Crystal; Space group; Functional; Result
ScNi2Ge; Cmcm, #63; r²SCAN; "energy above the ground-state hull 67 meV per atom; atomisation energy per atom 4.90 eV atom⁻¹; DOS(EF) 0.43 per eV per atom; bare electronic specific heat coefficient γ 4.08 mJ/(mol K²); mass per unit volume 6.91 g/cc"
Hf5Mn4Ru; P4/mmm, #123; PBEsol+DMFT; electronic heat capacity coefficient 76.90 mJ/(mol K²)